| compound | symmetry | case | theory | energy of cleavage [J m-2] |
|---|---|---|---|---|
| S₂Se₄Sn₃ | C2/m | two-dimensional (2D) nanosheet, 1L | LDA | 0.21 |